crystal; space group; method; remark; Pugh's ductility index (B/G); speed of longitudinal sound waves [km s⁻¹]; S-wave velocity V_S [km s⁻¹]; average sound velocity [km s⁻¹]; Debye temperature T_D [K]; κ_min [W m⁻¹ K⁻¹]
Ca3PtAl3; C2/m; DFT (r2SCAN); metallic, and in good metals electrons carry most of the heat; 1.99; 4.59; 2.52; 2.81; 286; 0.63
AgFeF₄; Cmcm; r²SCAN+U; -; 2.87; 4.50; 2.19; 2.46; 306; 0.86
MgAg₆Zn; P6̄m2; DFT (r2SCAN); metallic, and in good metals electrons carry most of the heat; 3.47; 3.83; 1.75; 1.97; 228; 0.62
C₈H₈O₄Zn; P1̄; r²SCAN+rVV10; -; 1.81; 3.92; 2.21; 2.46; 348; 1.0
Ti₃PdPt₂ZnIn₂; Amm2; DFT (r2SCAN); metallic, and in good metals electrons carry most of the heat; 2.41; 4.70; 2.43; 2.72; 317; 0.82
Y2GaSn; Amm2; DFT (r2SCAN); metallic, and in good metals electrons carry most of the heat; 1.48; 4.82; 2.87; 3.18; 321; 0.67
Ni₆GaGe; Fm3̄m; DFT (r2SCAN); metallic, and in good metals electrons carry most of the heat; 2.10; 6.06; 3.27; 3.65; 488; 1.4
AgZn2AlSe4; I-42m; DFT (r2SCAN); -; 2.62; 4.31; 2.17; 2.43; 252; 0.58
SrYSb; I4/mmm; r²SCAN+rVV10; metallic, and in good metals electrons carry most of the heat; 1.60; 3.93; 2.30; 2.55; 236; 0.46
Ti3Zn2; I4/mmm; DFT (r2SCAN); metallic, and in good metals electrons carry most of the heat; 3.05; 5.26; 2.51; 2.82; 335; 0.91
Ca₄SiAs; P4/mmm; DFT (r2SCAN); metallic, and in good metals electrons carry most of the heat; 1.56; 5.59; 3.29; 3.64; 352; 0.71
LaCe₅N₆; C2/m; DFT (r2SCAN); metallic, and in good metals electrons carry most of the heat; 1.58; 5.42; 3.18; 3.52; 410; 1.0